First-principles data

r2SCAN run on AlNbO₆Ti (space group Cmmm) finished: volume of the unit cell = 372.2 Å³, number of formula units Z = 4
PET-MAD-S 1.6 (machine-learned potential) run on Mo₄PdSi₅ (space group P4/mmm) finished: cell volume V = 137.5 Å³, number of formula units Z = 1
r2SCAN run on F₆PbSr (space group R3̄) (remark: doubtful: two programs disagree under PBEsol) finished: unit cell volume (hexagonal axes) = 491.1 Å³, number of formula units Z = 3
PBEsol run on Mg3Ti2Ru (space group P4/mmm) finished: conventional cell volume (6 atoms) = 109.4 Å³
r2SCAN run on CoHf₂Rh (space group Fm3̄m) finished: unit-cell volume (Z = 4) = 267.2 Å³
r2SCAN run on Na4Ca(CN2)3 (space group Im-3m) finished: unit cell volume = 371.3 Å³, number of formula units Z = 2
PBEsol run on Al₂GeSe (space group I4̄2d) finished: cell volume = 378.0 Å³, number of formula units Z = 4, volume per atom = 23.62 Å³
r2SCAN+rVV10 run on Sn2SbSe6 (space group C2/m) finished: volume of the unit cell = 476.8 Å³, number of atoms in the cell = 18
r2SCAN run on F₄FrHgRb (space group I4mm) finished: conventional cell volume = 306.9 Å³, number of formula units Z = 2
PBEsol run on Y4AlIn3O12 (space group P-1) finished: unit cell volume = 244.3 Å³, number of formula units Z = 1
PBEsol run on NbSi₂TaW₂ (space group Fmm2) finished: unit-cell volume = 361.0 Å³, number of formula units Z = 4
PBEsol run on GaSeSi (space group R3̄m) finished: volume of the conventional unit cell (hexagonal axes, 18 atoms) = 419.8 Å³
r2SCAN run on GeNi₇ (space group Fm3̄m) finished: conventional cell volume (Z = 4) = 345.9 Å³
r2SCAN run on Ag₃AlS₃ (space group P2₁/c) finished: conventional cell volume = 572.0 Å³, number of atoms in the cell = 28
r2SCAN run on GdInNi (space group P6̄2m) finished: cell volume = 183.6 Å³, number of atoms in the cell = 9
PBEsol run on MgSn4Se5 (space group C2/m) finished: unit-cell volume (Z = 2) = 507.8 Å³